First-principles data

r2SCAN gives the calcium ruthenium fluoride CaRuF6 in R-3 a shear modulus of elasticity of 13.6 GPa, a Young's modulus of 30.3 GPa, a Poisson coefficient of 0.11, a crystal density of 3.54 g cm⁻³, a bulk modulus under hydrostatic loading of 9.8 GPa and a universal elastic anisotropy (AU) of 6.7.
r²SCAN+rVV10 shifted to the HSE06 gap gives the silver tantalum sulfide Ag3TaS4 in P-43m an E_onset (direct absorption, α = 10/μm) of 3.47 eV, an α_dir(589 nm) of 0.00 per μm and an ideal solar cell efficiency for a 0.5 μm thick absorber with direct absorption only of 1.8 %.
r2SCAN gives CsPb2RbSTe2 in Cm a lowest zone-center optical phonon frequency (negative if imaginary) of 20.90 cm^-1, a relative permittivity εr (electronic contribution, averaged over directions) of 6.100 and a long-wavelength refractive index n∞ averaged over polarisation directions of 2.470.
r²SCAN+U predicts that the bismuth cobalt palladium oxide Bi2CoPdO6 in P21/c has a hole band mass in a direction inclined at 4° to [001] of 1.4 mₑ, a mh* along b of 3.0 mₑ and a hole effective mass mh* at 4° from the (100) normal of 6.2 mₑ.